Calculations on scandium tantalate (I4_1/a, tetragonal) with r2SCAN+D3(BJ)-ATM yield a cell volume V of 259.1 Å³, a number of atoms in the cell of 24 and a volume per atom of 10.80 Å³.

With r2SCAN+rVV10, we obtain for CsAlS3 (Cc, monoclinic) a cell volume V (20 atoms) of 572.8 Å³ and a volume per atom of 28.64 Å³.

Calculations on V3Nb3Ge2Si (P-62m) with r²SCAN yield a cell volume V of 137.7 Å³ and a number of atoms in the cell of 9.

With PBEsol, we obtain for Ge2BiSbTe4Se (Cm, monoclinic) a unit cell volume (18 atoms) of 534.6 Å³.

With r²SCAN, we obtain for LiYPb (F-43m, cubic) a unit cell volume of 291.2 Å³ and a number of formula units Z of 4.

Calculations on In6GaAs7 (R3, rhombohedral) with SevenNet-l3i5+D3(BJ) (machine-learned potential) yield a unit cell volume (hexagonal axes) of 1165 Å³ and a number of formula units Z of 3.

Calculations on Ca5MgSn3 (Imm2) with r²SCAN yield a conventional cell volume (18 atoms) of 613.3 Å³.

With r²SCAN, we obtain for RbGeP (R3m, rhombohedral) a cell volume V (hexagonal axes, Z = 3) of 242.5 Å³ and a volume per atom of 26.94 Å³.

With LDA, we obtain for MgZn4Se5 (I-4m2) a conventional cell volume (20 atoms) of 448.5 Å³ and a volume per atom of 22.42 Å³.

Calculations on Sr2NiCuP2 (P-6m2) with GAM yield a cell volume V (6 atoms) of 124.0 Å³ and a volume per atom of 20.67 Å³.

With r2SCAN+rVV10, we obtain for WSTe (P-6m2, hexagonal) a unit cell volume of 129.1 Å³, a number of atoms in the cell of 6 and a volume per atom of 21.52 Å³.

Calculations on C18H10Br2N2 (P2_1/c, monoclinic) with r2SCAN+D3(BJ) yield a unit-cell volume (64 atoms) of 671.4 Å³ and a volume per atom of 10.49 Å³.